Calculations on Ba4Rh6O19 in I23 (wavelength: 633, thickness: 10) with r²SCAN yield a smallest principal value of ħω_p of 0.80 eV, an ωp,mid/ωp,max (principal values) of 1, an optical reflectance for 633 nm light of 18 %, a −ε1/ε2 at 633 nm of 0.00, a L* of 50 and an a* of 1.
Calculations on ZnBeS2 in I-42d with r²SCAN yield a maximum polar-mode LO frequency ωLO of 595 cm⁻¹.